## orthorhombic Co1 Ni2 V1 [Ama2, No. 40]
r²SCAN results
unit cell volume: 174.1 Å³
number of formula units Z: 4
volume per atom: 10.88 Å³

## rhombohedral C3 N1 Ti4 [R-3m, No. 166]
GGA-PBEsol results
unit cell volume (hexagonal axes, 24 atoms): 233.9 Å³

## orthorhombic F1 I1 O1 Sn2 [Ama2, No. 40]
r²SCAN results
unit cell volume (20 atoms): 463.8 Å³

## Ti2Ru3PtAl2 [P4/mmm]
PET-OMAD-S (machine-learned potential) results
unit cell volume: 110.7 Å³
number of atoms in the cell: 8
volume per atom: 13.84 Å³

## monoclinic B3 Ru1 [P21/m, No. 11]
r²SCAN results
unit cell volume (8 atoms): 66.88 Å³
volume per atom: 8.360 Å³

## orthorhombic Ag1 Cu1 S4 Sb2 [Pmn21, No. 31]
r²SCAN+rVV10 results
unit cell volume: 349.9 Å³
number of atoms in the cell: 16

## monoclinic Cl2 O1 S1 [P21/m, No. 11]
rev-vdW-DF2 results
unit cell volume (Z = 2): 189.4 Å³

## rhombohedral Al2 Cs2 O3 S1 [R-3m, No. 166]
GGA-PBE results
unit cell volume (hexagonal axes): 507.0 Å³
number of formula units Z: 3

## rock-salt ScS [Fm-3m, No. 225]
r²SCAN+rVV10 results
unit cell volume (Z = 4): 140.0 Å³

## rhombohedral In7 N1 Sb6 [R3m, No. 160]
GGA-PBEsol results
unit cell volume (hexagonal axes): 1336 Å³
number of formula units Z: 3
volume per atom: 31.81 Å³

## monoclinic Au1 Ba1 Bi1 Se3 [P21/m, No. 11]
GGA-PBEsol results
unit cell volume: 336.3 Å³
number of formula units Z: 2

## hexagonal As1 La1 Sb1 [P-6m2, No. 187]
SevenNet-l3i5 (machine-learned potential) results
unit cell volume: 83.81 Å³
number of formula units Z: 1
volume per atom: 27.94 Å³

## rhombohedral Ga4 N1 P1 Sb2 [R3m, No. 160]
GGA-PBEsol results
unit cell volume (hexagonal axes, Z = 3): 525.1 Å³
volume per atom: 21.88 Å³

## MnRhPtIn [F-43m]
GGA-PBEsol results
unit cell volume: 245.7 Å³
number of formula units Z: 4

## triclinic K2Mn(SO4)2·2H2O [P-1, No. 2]
optB88-vdW results
unit cell volume: 448.0 Å³
number of formula units Z: 2

## orthorhombic As2 Mg1 O5 [Cmcm, No. 63]
MACE-MPA-0 (machine-learned potential) results
unit cell volume: 392.4 Å³
number of atoms in the cell: 32